Calculations on Al5SiS4 (I4/m) (at 4 GPa) with LDA yield a density of states within about 0.2 eV of the Fermi energy of 0.256 states/eV per atom. With GGA-PBEsol, we obtain for WMoRh2 (Pmmm) a density of states within about 0.2 eV of the Fermi energy of 0.509 states/eV per atom, a Voigt–Reuss–Hill shear modulus of 166.8 GPa, a Young's modulus (Voigt–Reuss–Hill average) of 424.4 GPa, a ħω_p (directional average) of 7.088 eV, a bulk resistivity × MFP, directional mean of 7.583 10⁻¹⁶ Ω m² and a Poisson's ratio (Hill) of 0.272. Calculations on Ta3In (P4/mmm) (uniaxial [001] strain of +1.6%) with LDA yield a density of states within about 0.2 eV of the Fermi energy of 0.559 states/eV per atom, a Fermi velocity averaged over the Fermi surface of 3.652 10⁵ m/s, a strain energy of 1.663 meV/atom and a uniaxial stress (tension positive) of 2.074 GPa. With GGA-PBEsol, we obtain for MoP2 (Cmc21) a density of states within about 0.2 eV of the Fermi energy of 0.166 states/eV per atom. Calculations on FeNb2TeS5 (Cm) with MGGAC yield a density of states within about 0.2 eV of the Fermi energy of 0.157 states/eV per atom and a maximum spin magnetic moment on a single atom of 2.539 Bohr magnetons. With vdW-DF2, we obtain for BaPbRu2O6 (P3m1) a density of states within about 0.2 eV of the Fermi energy of 0.711 states/eV per atom. Calculations on NbTiWSi6 (P2) with r²SCAN yield a density of states within about 0.2 eV of the Fermi energy of 0.321 states/eV per atom. With v2-sregTM, we obtain for WGe2 (I4/mmm) a density of states within about 0.2 eV of the Fermi energy of 0.242 states/eV per atom and a Fermi velocity averaged over the Fermi surface of 4.456 10⁵ m/s. Calculations on TaGe2 (P4/nmm) with HSE06 yield a density of states within about 0.2 eV of the Fermi energy of 0.303 states/eV per atom. With GGA-PBEsol, we obtain for W2TiTa2C5 (R3m) (remark: doubtful) a density of states within about 0.2 eV of the Fermi energy of 0.362 states/eV per atom. With r2SCAN+SOC, we obtain for zinc-blende TiN a density of states within about 0.2 eV of the Fermi energy of 0.392 states/eV per atom and a total energy with respect to the NaCl-type structure of 307.7 meV/atom. With rSCAN, we obtain for NbIr2 (Fd-3m) a density of states within about 0.2 eV of the Fermi energy of 1.243 states/eV per atom.